Computed values

GW (G₀W₀@PBEsol) gives Sr2TiPtO6 in I4/m, #87 a calculated electronic band gap of 2.60 eV.
r²SCAN+U+rVV10 gives TiRuCl6 in P31m a m*_DOS (electrons) of 6.4 m0, a 300 K effective density of conduction-band states N_C of 4e+20 cm⁻³, an energy separation between the two lowest conduction bands of 0.00 eV, a hole effective mass of 15 m0, a hole DOS effective mass of 26 m0 and a N_v at 300 K of 3.4e+21 cm⁻³.
DFT (r2SCAN) predicts that TiZn5 in Immm, #71 has a d_NN(Zn–Zn) of 2.46 Å and a first-neighbor distance r(Ti–Zn) of 2.78 Å.
hybrid DFT (HSE06) gives LiNiO2 in C2/m, #12 a highest Ni on-site moment magnitude within atom-centered spheres of 0.89 μB and a highest O on-site moment magnitude within atom-centered spheres of 0.12 μB.
DFT (r2SCAN) predicts that AgAu7In2Sb2 in C2/m, #12 has an electronic DOS at the Fermi energy of 0.34 per eV per atom.
DFT (r2SCAN) gives RaCr5Se8 in C2/m a saturation magnetization of 0.61 T and a spin polarization of the density of states at the Fermi level of 100 %.
DFT (r2SCAN) gives SmSF in P4/nmm, #129 (at 600 K) a cutoff frequency for 50% of the phonon heat transport of 67 1/cm and a cutoff frequency for 90% of the phonon heat transport of 205 1/cm.
r²SCAN+rVV10 predicts that Rb2CuMgCl5 in Cmc21 has a formation enthalpy of -1.90 eV/atom.
r²SCAN+U+rVV10 gives CrVF7 in Cm, #8 a formation enthalpy of -2.69 eV/atom.
r²SCAN+rVV10 gives Li2PbIrBr8 in P2/m, #10 a formation enthalpy of -0.93 eV/atom.
DFT (r2SCAN) gives Tm4Rh7Ge6 in Im-3m, #229 a V_zz(Ge) of 2.76 ×10²¹ V/m², an asymmetry parameter η of the Ge EFG tensor of 0.00, a Ge quadrupolar coupling magnitude of 13.1 MHz and a highest-frequency Ge NQR line of 2.18 MHz.
DFT (r2SCAN) gives Nb3Se4 in P63/m, #176 a ħω_p (intraband, unscreened) of 1.69 eV, an unscreened plasma energy (minimum over polarisation directions) of 0.55 eV, a lowest-energy plasmon of 20.83 eV, an opaque-surface solar absorptance α_sol of 60 %, a T_vis of a 10 nm film of 29 % and a width of the photon-energy range with hyperbolic dispersion of 0.09 eV.
DFT (r2SCAN) predicts that Ba2SrPt2 in C2/m, #12 has an electronic DOS at the Fermi energy of 0.41 per eV per atom.
In the lab, Fe (Fm-3m) shows an ordered moment of 0.7 μB (γ, for Fe, neutron diffraction). DFT-LDA predicts that fcc Fe has a near-Fermi-level density of states (DOS, window half-width ≈ 0.2 eV) of 1.539 states/eV per atom, an average Fermi velocity of 3.935 10⁵ m/s, a max. atomic spin moment m_s of 0.001 μB and a spin polarization around the Fermi energy of -39.53 %.
r²SCAN+rVV10 predicts that AgZn2AlTe4 in I-42m, #121 (at 300 K) has a κ_lat of 4.5 W m⁻¹ K⁻¹, a κ_L (isotopically pure) of 4.5 W m⁻¹ K⁻¹, a lattice thermal conductivity including grain-boundary scattering (100 nm grains) of 2.1 W m⁻¹ K⁻¹, a lattice contribution to the thermal diffusivity of 3.3 mm²/s, an isochoric volumetric heat capacity of 1.36 MJ/(m³ K) and a heat-capacity-weighted mean anharmonic linewidth relative to frequency (%) of 1.4.
DFT (r2SCAN) gives Li5Ag2CuMg4Ge4Te16 in P2 a magnetization M of 0.00 μB/atom.
DFT (r2SCAN) gives RbBa3BiO6 in R-3c an ab-plane hole mass of 5.8 m0 and a c-axis hole effective mass of 7.0 m0.
DFT (r2SCAN) predicts that a (100)-oriented arsenopyrite-type FeSbS surface (terminated by Sb over Fe) has a work function Φ of 4.84 eV.
r²SCAN+U gives BaNiMo2O8 in R-3, #148 a B/G of 1.78, a speed of longitudinal sound waves of 4.16 km/s, a shear-wave speed c_s of 2.36 km/s, an average acoustic velocity of 2.62 km/s, a characteristic Debye temperature Θ of 322 K and a minimum lattice thermal conductivity of 0.84 W m⁻¹ K⁻¹.
r²SCAN with HSE06 band edges gives crystalline Cr3Ni on amorphous ZrO2 (remark: a learned potential made the glass; doubtful) a p-type barrier height of 3.833 eV.
r²SCAN+U gives Ce2InBr8 in C2/m, #12 a m*_DOS (electrons) of 2.7 m0, a 300 K effective density of conduction-band states N_C of 1.1e+20 cm⁻³, a splitting between the lowest CB and the next like-spin CB of 0.58 eV, a hole effective mass of 2.4 m0, a hole DOS effective mass of 3.0 m0 and a N_v at 300 K of 1.3e+20 cm⁻³.
PBE0 predicts that CsRb2NaF4 in Imm2 has a calculated electronic band gap of 7.65 eV.
r²SCAN+rVV10 with HSE06 band edges predicts that S vacancy in Bi4Te3S3 in R3m (site 3a at 0 0 0.69, in the growth that favours it most) (remark: further charges may be stable) has a formation energy with the Fermi level at midgap of 0.45 eV.
r²SCAN+rVV10 with HSE06 band edges gives the V_Mg defect in Mg2Ga2SeS4 in P-3m1, #164 a transition level ε(0/+2) measured from the VBM of 0.27 eV, a transition level ε(0/+2) measured down from the CBM of 1.07 eV, a transition level ε(−1/0) measured from the VBM of 0.39 eV, a transition level ε(−1/0) measured down from the CBM of 0.95 eV, a transition level ε(−2/−1) measured from the VBM of 0.44 eV and a transition level ε(−2/−1) measured down from the CBM of 0.90 eV.
r²SCAN+rVV10 predicts that Y3TaO7(010) covered by HfO2(010) [Pbca] has a work per unit area to separate the interface into two free surfaces of 1.72 J/m2, a minimum atom–atom distance between film and substrate of 1.96 Å and an interface dipole barrier of -0.0625 eV.
hybrid DFT (HSE06) gives KPd2S3 in R-3m, #166 a calculated smallest direct gap of 1.79 eV and a calculated SOC-corrected band gap of 1.76 eV.
DFT (r2SCAN) predicts that CuPt-ordered GaP0.5As0.5 in R3m, #160 (+0.5% biaxial strain in the (0001) plane) has a lattice parameter a of 3.948 Å, a c of 19.22 Å, a crystallographic density D_x of 4.711 g/cm^3, a mean NN distance of 2.388 Å, a minimum first-shell coordination distance d_min of As of 2.431 Å and a longest As bond length in the first coordination shell of 2.452 Å.
r²SCAN+rVV10 predicts that La4Sb2Te in I-42d has a V_zz(La) of -5.42 ×10²¹ V/m², an asymmetry parameter η of the La EFG tensor of 0.44, a La quadrupolar coupling magnitude of 27.0 MHz, a highest-frequency La NQR line of 5.67 MHz, a V_zz(Sb) of 5.54 ×10²¹ V/m² and an asymmetry parameter η of the Sb EFG tensor of 0.33.
r²SCAN and r²SCAN+rVV10 gives Ba6TeSe5 in C2/m, #12 a highest LO frequency of the IR-active modes of 171 1/cm.
hybrid DFT (HSE06) predicts that Na3UO4 in I4/mmm has a calculated electronic band gap of 3.77 eV.
DFT (r2SCAN) predicts that RbBaSiO3(OH) in P21 has a crystallographic density D_x of 4.14 g/cm^3, an energy relative to competing phases of 26 meV per atom and an energy of cohesion of 5.20 eV/atom.
DFT (r2SCAN) predicts that La2Pd3Cu in Pmm2, #25 has a V_zz(Cu) of 5.89 ×10²¹ V/m², an asymmetry parameter η of the Cu EFG tensor of 0.15, a Cu quadrupolar coupling magnitude of 31.3 MHz and a highest-frequency Cu NQR line of 15.7 MHz.